First-principles data

With PBEsol, we obtain for CoPd (space group P-6m2) a net moment per formula unit of 2.15 μB.
Calculations on Co3Sn2 (space group R-3m) with r2SCAN (remark: the magnetic order is undecided) yield a net moment per formula unit of 4.61 μB.
With HSE06, we obtain for Zn3(AsO4)2 (space group P21/c) a net moment per formula unit of 0.00 μB.
With r2SCAN, we obtain for BaMn2NP (space group Cmcm) (remark: not the ground state; doubtful: it relaxed to a cell whose proportions differ from the given one's by over 8%) a net moment per formula unit of 9.67 μB.
Calculations on LaFeC2 (space group Amm2) with r2SCAN yield a net moment per formula unit of 0.00 μB.
With PBEsol, we obtain for Zr8N5 (space group P-4m2) a net moment per formula unit of 0.00 μB.
With r2SCAN, we obtain for La2Ni4ZnSi3 (space group P-4m2) a net moment per formula unit of 0.00 μB.
Calculations on Ba2FePbN6 (space group P4/mmm) with PBEsol (remark: another spin order may be lower) yield a net moment per formula unit of 3.41 μB.
Calculations on BaSrMg4 (space group P6_3mc) with r2SCAN yield a net moment per formula unit of 0.00 μB.
With r2SCAN+rVV10, we obtain for Cd3Be11Te14 (space group P-4m2) a net moment per formula unit of 0.00 μB.
Calculations on NaCl-type ScBi with PBEsol yield a net moment per formula unit of 0.00 μB.
Calculations on Sr2CrO2Cl2 (space group I4/mmm) with PBEsol (remark: not the ground state) yield a net moment per formula unit of 4.00 μB.
Calculations on Ta4C3N (space group Pm-3m) with r2SCAN yield a net moment per formula unit of 0.00 μB.
Calculations on MnBi2Ta2O9 (space group Cmc2_1) with r2SCAN yield a net moment per formula unit of 0.00 μB.
Calculations on KMnVO4 (space group I-4) with r2SCAN+U yield a net moment per formula unit of 0.00 μB.
With r2SCAN+rVV10, we obtain for Rb4ZnTe5 (space group Ibam) a net moment per formula unit of 0.00 μB.